A random alloy of Cu0.375Ag0.625AlTe2 (I-42d) was studied in r2SCAN+rVV10, where its formation energy equals -0.39 eV/atom. Within r2SCAN+U, Rb$_3$PuBr$_6$ (#14) is found to have a nearest neighbours (Pu–Br) of 2.88 Å and a nearest neighbours (Rb–Br) of 3.35 Å. Within LDA, CsIBr (C2/m) (C2/m order with 100% unlike pairs) (remark: doubtful: it includes the strain energy of another functional's geometry) is found to have a formation energy of -1.50 eV/atom. Ag$_9$Pt (#123) was studied in PET-OMat-S (machine-learned potential), where its lowest optical phonon at the zone centre (negative if imaginary) equals 27.99 cm⁻¹.